Simulation summary

| Compound | Symmetry | Case | Method | Result |
|---|---|---|---|---|
| LaIr | Cmcm, no. 63 | - | DFT-r2SCAN | g(E_F) 0.20 per eV per atom |
| MgSc3N | Pm-3m, no. 221 | neutral missing nitrogen atom, cell size N_atoms = 35 | DFT-r2SCAN | average DOS within approximately ±0.4 eV of the Fermi level 0.785 states/eV per atom |
| NaCuHfS3 | Cmcm | - | DFT-r2SCAN | volume 19.3 A^3/atom |
| c-elemental silicon | - | chlorine at an interstitial site adjacent to a substitutional sulfur atom | DFT-r2SCAN | (+/0) donor level above the valence band 0.65 eV |
| Bi2GeSe4 | R-3m, no. 166 | - | r2SCAN+rVV10 | ΔE_hull 27 meV atom⁻¹; crystal binding energy relative to isolated atoms 3.21 eV per atom; mass density 7.08 g/cm³; formation energy with SOC -0.284 eV per atom |
| CuGa5O8 | F-43m, no. 216 | - | DFT-r2SCAN | absorption cross section per unit volume of a small sphere in water from 400 to 700 nm 0.61 μm²/μm³; absorption cross section per unit volume of a small sphere in water from 700 to 1350 nm 1.6 μm²/μm³ |
| Mg2RhAg | P4/mmm, no. 123 | - | DFT-r2SCAN | ρλ product along the least favorable axis 14.8 ×10⁻¹⁶ Ω m² |
| La2B3Cl | P-6m2 | - | DFT-r2SCAN | modulus of rigidity 49.7 GPa; Young's modulus (Y) 122 GPa; ν 0.23; mass density 5.27 g/cm³; K 73.8 GPa; universal anisotropy 0.54 |